DFT results

- Pt12Pd3Ga (P4/mmm), neutral Pd-on-Pt antisite (site 3 of 5), 32-atom cell, from the pure elements: TM (remark: doubtful: it includes the strain energy of another functional's geometry) energy of formation 0.00 eV
- SiAs (R-3m): r²SCAN+rVV10 Bader volume averaged over Si sites 15.2 Å^3, Bader volume averaged over As sites 30.3 Å^3
- La2Ag3Ga (Pmm2): DFT (r2SCAN) avg. Bader charge (La) 1.46 e, avg. Bader charge (Ag) -0.76 e, avg. Bader charge (Ga) -0.63 e
- BeMn3O4 (I-42m): r²SCAN+U volume per atom 11.2 Å^3/atom
- Y3AlN (Pm-3m), In substitutional on Al, site fraction 1/8: r²SCAN+SOC N(E) within ~0.4 eV of E_F 0.378 states/eV per atom
- Rb6Si10O23 (Amm2): DFT (r2SCAN) powder d_eff 0.43 pm/V, max. d_SHG (all polarizations parallel) 0.64 pm/V, Miller's ratio 0.167 pm/V
- KLiO (Cmce), conduction electrons: r²SCAN+SOC thermopower at 300 K for a doping level of 1e+18 cm⁻³ -398 uV/K, thermopower at 300 K for a doping level of 1e+19 cm⁻³ -208 uV/K, thermopower at 300 K for a doping level of 1e+20 cm⁻³ -66 uV/K
- Zn5Ir6Al (Immm), +2% [100] uniaxial strain: SevenNet-0 (machine-learned potential) elastic strain energy 2.604 meV per atom, uniaxial stress (+ tensile, − compressive) 3.233 GPa
- LaRu2 (Fd-3m), lattice parameters set to LaCo2 values: PBEsol+SOC N(E) within ~0.2 eV of E_F 1.338 states/eV per atom
- YSnTe3 (C2/m): r²SCAN+rVV10 interband ε_2 at 0.5 eV 1.2, interband ε_2 at 0.75 eV 1.6, interband ε_2 at 1 eV 2.3, interband ε_2 at 1.25 eV 4.5, interband ε_2 at 1.5 eV 6.9, interband ε_2 at 2 eV 14
- MoO3 (Cmcm), p-type carriers: r²SCAN+SOC (remark: The undoped crystal's own electrons and holes change the coefficient by 10 μV/K or more up to 10¹⁸ per cm³ at 300 K, up to 10²⁰ at 600 K and up to 10²⁰ at 900 K, and the second set's often at heavier doping and lower temperature too. Those values, of which some even have their sign reversed, hang on the gap, and on giving electrons and holes the same relaxation time. r2SCAN usually makes a gap too narrow. HSE06 gives these bands a gap of 1.10 eV) thermopower at 300 K for a doping level of 1e+18 cm⁻³ 565 uV/K, thermopower at 300 K for a doping level of 1e+19 cm⁻³ 478 uV/K, thermopower at 300 K for a doping level of 1e+20 cm⁻³ 280 uV/K, thermopower at 300 K for a doping level of 1e+21 cm⁻³ 90 uV/K
- Sr3Co(CN)3 (P63/m), (11-20) surface, N (out of SrN) termination above Sr (out of SrN), N (out of SrN), C, Sr (out of SrN) and SrCN: DFT (r2SCAN) N surface-atom displacement along the outward normal, referenced to the slab center 0.02 angstrom
- ScCoC2 (P4/nmm): DFT (r2SCAN) lattice vibrational free energy at 50 K 79 meV per atom, lattice vibrational free energy at 100 K 78 meV per atom, lattice vibrational free energy at 200 K 72 meV per atom, lattice vibrational free energy at 298 K 59 meV per atom, lattice vibrational free energy at 600 K -13 meV per atom, lattice vibrational free energy at 1000 K -164 meV per atom
- rhombohedral GeSb2Te4 (0001) deposited on cubic SrF2 (111): r²SCAN+rVV10 with HSE06 band edges valence band offset E_v(GeSb2Te4) − E_v(SrF2) 4.81 eV, conduction band offset E_c(GeSb2Te4) − E_c(SrF2) -4.03 eV
- TiFe4Al8 (I4/mmm): DFT (r2SCAN) CIE L* 74, color coordinate a* 0.00, CIELAB yellow-blue coordinate b* 2, CIELAB chroma C* 2
- BaSr2Zn2 (P4/mbm): DFT (r2SCAN) electric field gradient (EFG) V_zz at barium nuclei 4.44 ×10²¹ V/m², asymmetry parameter η of the Ba EFG tensor 0.00, magnitude of C_Q(Ba) 25.3 MHz, highest ν_NQR(Ba) 12.7 MHz, electric field gradient (EFG) V_zz at strontium nuclei 3.37 ×10²¹ V/m², asymmetry parameter η of the Sr EFG tensor 0.12